Compound; Symmetry; Method; Remark; Magnetic moment [Bohr magnetons per atom]
LiLuRh₂; Fm3̄m; DFT (PBEsol); -; 0.00
Hf₃Mo₃Ge₂As; P6̄2m; DFT (r2SCAN); the magnetic order is undecided; 0.09
BaCaI₄; C2/m; r2SCAN+rVV10; -; 0.00
LuHfN₂; R3̄m; DFT (r2SCAN); -; 0.00
Li₂BaMg₂Ge₂; R3̄m; DFT (r2SCAN); -; 0.00
Sr₂NbN₃; C2/c; DFT (r2SCAN); -; 0.00
Ba₂Pd₂H; Amm2; DFT (r2SCAN); -; 0.00
MgZnMn₂O₄; Pm; r2SCAN+U; -; 0.00
TiNiGe; Pnma; BEEF-vdW; -; 0.00
NiTaTe; P2₁/m; r2SCAN+rVV10; -; 0.00
monoclinic barium bismuthate; C2/m; hybrid DFT (HSE06); -; 0.00
PaGe; Fm-3m; DFT (r2SCAN); -; 0.00
KAuBr₂; I4/mcm; r2SCAN+rVV10; -; 0.00
KNaCr₂S₄; Imma; DFT (PBE); -; 0.75
CoGe (cobalt monogermanide); Pm3̄m; DFT-LDA; -; 0.34
Na2NiO2; Cmc21; DFT (PBEsol); -; 0.00
TiMoB8; Pmmm; DFT (r2SCAN); -; 0.00
MgAu₂O₄; P4̄2c; DFT (r2SCAN); -; 0.00
NiTiIrO₆; P312; r2SCAN+U; -; 0.00
BiMnVO₅; P1̄; r2SCAN+rVV10; -; 0.00
LaAu₃O₆; R3̄m; r2SCAN+rVV10; -; 0.00
LiBaSb; P6̄2m; DFT (r2SCAN); -; 0.00
L12 Pt₃Zn; -; DFT (r2SCAN); -; 0.00
HgMo₆Se₈; R3̄; DFT (r2SCAN); the magnetic order is undecided; 0.12